Calculated properties

When wurtzite GaP (P63mc) (at 2 GPa) is calculated with DFT (LDA) (remark: doubtful), the effective mass of electrons is 0.18 m_0. Experiment gives GaP (zincblende, F-43m) at ambient pressure an electron mass of 0.35 m_e (X minimum).

When Ag3ScGa2Se6 (I-4, No. 82) is calculated with DFT (PBEsol), the effective mass of electrons is 0.18 m_0.